Ir$_{4}$NiSi$_{3}$Y$_{2}$ (No. 115), (001) facet, Y termination above Ir | DFT-r2SCAN | work function 2.74 eV
Co2ZrGa (P63/mmc) | DFT-r2SCAN | net magnetic moment 0.00 μB/atom
melt-quenched amorphous CoFeBP (atomic ratio Co:Fe:B:P = 65:5:25:5) | DFT-r2SCAN (remark: a learned potential made the glass) | harmonic heat capacity (100 K) 0.221 J/(g K) | harmonic heat capacity (150 K) 0.324 J/(g K) | harmonic heat capacity (200 K) 0.389 J/(g K) | harmonic heat capacity (250 K) 0.432 J/(g K) | harmonic heat capacity (300 K) 0.461 J/(g K) | harmonic heat capacity (400 K) 0.495 J/(g K)
ordered CsSnI$_{0.5}$Cl$_{2.5}$ (No. 38) | DFT-HSE06 | calculated least direct gap 1.55 eV | calculated band gap with spin-orbit coupling 1.35 eV | calculated least direct gap with spin-orbit coupling 1.38 eV
CaCoNp2N4 (Cmcm) | DFT-r2SCAN | states at Fermi level with spin-orbit coupling 0.55 per eV per atom
AlGaO$_{3}$ (No. 33) | DFT-r2SCAN (remark: signs depend on the cell's orientation) | ions' part of the Pockels coefficient (r23) -0.77 pm/V | ions' part of the Pockels coefficient (r33) -0.57 pm/V | ions' part of the Pockels coefficient (r42) -0.09 pm/V | ions' part of the Pockels coefficient (r13) -0.14 pm/V | ions' part of the Pockels coefficient (r51) 0.05 pm/V
Ga$_{2}$Ge$_{4}$O$_{14}$Ra$_{3}$ (No. 150) | DFT-r2SCAN | electrons per atom (filled shells, Ga 4s) 0.5 | band centre from the valence band top (filled shells, Ga 4s) -5.96 eV | electrons per atom (filled shells, Ga 4p) 0.8 | band centre from the valence band top (filled shells, Ga 4p) -3.94 eV | electrons per atom (filled shells, Ge 4s) 0.6 | band centre from the valence band top (filled shells, Ge 4s) -8.05 eV
AlHfZr$_{2}$ (No. 123) | DFT-r2SCAN | wavelength (dip in reflectance) 630 nm | reflectance (dip in reflectance) 55 %
NaO$_{8}$S$_{2}$V (No. 12) | r²SCAN+U | Curie Weiss temperature -1.4 K
CaNb$_{2}$S$_{6}$ (No. 1) | DFT-r2SCAN | formation energy -1.29 eV/atom
CdSnZnO3 (P21/m), Cu substituting for Zn, 1 in 4 | r²SCAN+rVV10 | calculated widest gap near the Fermi level 0.927 eV | calculated gap between filled and empty levels 0.927 eV
FeSbV (No. 194), under uniaxial strain of +1.5% in the [1-100] direction | DFT-r2SCAN (remark: doubtful: the cells may differ in a second way, such as a distortion that only some of them made, so their differences needn't come from the stated change) | volume 15.5 Å³/atom